Calculated properties

HSE gives rhombohedral AcNaS$_{2}$ [R-3m, No. 166] a calculated min. direct gap of 3.96 eV.

r2SCAN+U predicts that rhombohedral Ba$_{4}$NiO$_{6}$ [R-3c, No. 167] (T = 600 K) has a phonon frequency below which 50% of the heat is carried of 43 cm⁻¹ and a phonon frequency below which 90% of the heat is carried of 179 cm⁻¹.

r2SCAN+rVV10 gives amorphous Hf57Ti23La20 oxide (remark: a learned potential made the glass; this method failed its lab check; its conductivities tend to be low) an Allen–Feldman thermal conductivity κ$_{AF}$ at 300 K of 0.806 W/(m K) and a thermal diffusivity a (T = 300 K) of 0.327 mm²/s.

rMS-RPBEl gives ZrTe [P-6m2] a ΔE$_{f}$ of -1.0 eV/atom.

r2SCAN+U predicts that rhombohedral CuMoO$_{6}$Ti$_{2}$ [R3, No. 146] has a maximum atomic magnetic moment μ$_{max}$ of 1.74 Bohr magnetons, a magnetization of 0.00 T and an energy of the lowest non-ferromagnetic order relative to the ferromagnetic state of -4 meV per magnetic atom.

r2SCAN+U+rVV10 predicts that monoclinic Cl$_{6}$NiTl$_{3}$ [P2$_{1}$/c, No. 14] has a ΔE$_{f}$ of -1.0 eV/atom.

a dielectric-dependent hybrid with spin–orbit coupling predicts that β-Al$_{0.5}$In$_{0.25}$Ga$_{1.25}$O$_{3}$/β-Al$_{0.5}$In$_{0.5}$GaO$_{3}$ on β-Ga$_{2}$O$_{3}$(001) (remark: this method failed a lab check: barrier for holes) has a band offset VBM(β-Al$_{0.5}$In$_{0.25}$Ga$_{1.25}$O$_{3}$) − VBM(β-Al$_{0.5}$In$_{0.5}$GaO$_{3}$) of -0.138 eV.

HSE gives the random-alloy phase of Cd$_{0.875}$Mg$_{0.125}$GeAs$_{2}$ [I-42d, No. 122] a calculated bowing parameter b of the energy gap of 0.04 eV.

r2SCAN+rVV10 predicts that amorphous As10Se76S14 (remark: a learned potential made the glass) has a harmonic c$_{V}$ at 500 K of 0.339 J g⁻¹ K⁻¹ and a harmonic c$_{V}$ at 600 K of 0.341 J g⁻¹ K⁻¹.

r²SCAN predicts that BaGd2O4 [Pnma] has an average linear coefficient of thermal expansion (CTE) at 100 K of 5.8 ppm/K, an average linear coefficient of thermal expansion (CTE) at 200 K of 8.9 ppm/K, an average linear coefficient of thermal expansion (CTE) at 300 K of 10.1 ppm/K, an average linear coefficient of thermal expansion (CTE) at 400 K of 10.7 ppm/K, an average linear coefficient of thermal expansion (CTE) at 500 K of 10.9 ppm/K and an average linear coefficient of thermal expansion (CTE) at 700 K of 11.2 ppm/K.

r²SCAN predicts that tetragonal Al$_{2}$Au$_{2}$Sr [P4/nmm, No. 129] has a √⟨u²⟩ per Cartesian component for Sr at 298 K of 0.098 Å, a √⟨u²⟩ per Cartesian component for Au at 298 K of 0.107 Å and a √⟨u²⟩ per Cartesian component for Al at 298 K of 0.106 Å.

r²SCAN gives orthorhombic CaPdSr$_{2}$ [Cmcm, No. 63] an electric field gradient (EFG) V$_{zz}$ at strontium nuclei of 2.24 ×10²¹ V/m², a quadrupole asymmetry parameter for strontium of 0.10, an absolute value of eQV_zz/h at the strontium nucleus of 16.5 MHz, a highest NQR transition frequency for Sr of 2.75 MHz, an electric field gradient (EFG) V$_{zz}$ at calcium nuclei of 2.13 ×10²¹ V/m² and a quadrupole asymmetry parameter for calcium of 0.17.

SevenNet-0 (machine-learned potential) gives tetragonal As$_{4}$CaLaMn$_{4}$ [P4/mmm, No. 123] a bulk modulus B$_{0}$ of 50 GPa.

r2SCAN+U predicts that triclinic F$_{2}$Li$_{3}$MnO$_{8}$P$_{2}$V [P-1, No. 2] has an E$_{hull}$ of 36 meV atom⁻¹ and a ρ$_{calc}$ of 3.26 g/cm3.

r²SCAN gives the a-HfO$_{2}$–crystalline HfRe interface, with 2 O/nm² at the interface (remark: a learned potential made the glass; this method failed its lab check) an effective work function (EWF) of 3.791 eV.

r2SCAN with HSE06 band edges predicts that a nickel-for-tantalum substitution (Ni$_{Ta}$) in rhombohedral Ag$_{2}$O$_{11}$Ta$_{4}$ [R-3c, No. 167] (6b lattice site, (x, y, z) = (0, 0, 0), host decomposition phases as chemical reservoirs) has a defect formation energy at mid-gap of 0.73 eV.

r2SCAN with spin–orbit coupling predicts that MoCoZn [I4mm] has a Co orbital magnetic moment (spin quantization axis along c) of 0.066 Bohr magnetons and a Co orbital moment for magnetization along [1 −1 0] of 0.064 Bohr magnetons.

r2SCAN+U gives monoclinic CdHoMnO$_{6}$Sc [P2$_{1}$, No. 4] (remark: 4f levels left out) a calculated min. direct gap of 2.77 eV.

HSE06 with spin–orbit coupling predicts that holes in hexagonal AgPSr [P6$_{3}$/mmc, No. 194] has a (PF/τ)_max (300 K) of 5.3 ×10¹⁰ W/(m K² s), a (PF/τ)_max (600 K) of 14 ×10¹⁰ W/(m K² s) and a (PF/τ)_max (900 K) of 26 ×10¹⁰ W/(m K² s).

r2SCAN with spin–orbit coupling gives hexagonal AuNaTe [P6$_{3}$/mmc, No. 194] (remark: The undoped crystal's own electrons and holes change the coefficient by 10 μV/K or more up to 10²⁰ per cm³ at 300 K, up to 10²⁰ at 600 K and up to 10²⁰ at 900 K, and the second set's often at heavier doping and lower temperature too. Those values, of which some even have their sign reversed, hang on the overlap, and on giving electrons and holes the same relaxation time. r2SCAN can close a real gap) a Seebeck coefficient along a at zero doping and T = 300 K of -18 uV/K, a Seebeck coefficient along a at zero doping and T = 600 K of -43 uV/K, a Seebeck coefficient along a at zero doping and T = 900 K of -46 uV/K, a Seebeck coefficient along c at zero doping and T = 300 K of 61 uV/K, a Seebeck coefficient along c at zero doping and T = 600 K of 66 uV/K and a Seebeck coefficient along c at zero doping and T = 900 K of 70 uV/K.

r²SCAN gives tetragonal Ge$_{2}$NbSc$_{2}$Ta [P-4m2, No. 115] a ρλ product along the least favorable axis of 30.4 ×10⁻¹⁶ Ω m² and a transport spin polarisation of 28 %.

PBE0 predicts that a pair made of a lanthanum-for-hafnium substitution and a silicon-for-hafnium substitution (La$_{Hf}$–Si$_{Hf}$) in HZO [Pc, No. 7] (ordered alloy structure) (remark: the host may rearrange around La_Hf–Si_Hf(+1)) has a binding energy of the complex (La$_{Hf}$[0] + Si$_{Hf}$[+] → (La$_{Hf}$-Si$_{Hf}$)[+], energy cost of separating the pair) of 0.58 eV.

HSE predicts that zinc-blende mercury selenide has a calculated electronic band gap of 0.0 eV. Measurements on HgSe (F-43m) find a band gap of 0.0 eV (zero-gap material).

r²SCAN predicts that the cubic AuGeLaSr(110) surface [F-43m, No. 216] (5.3-Å-thick slab) has a surface ionization potential (IP) of 2.9 eV.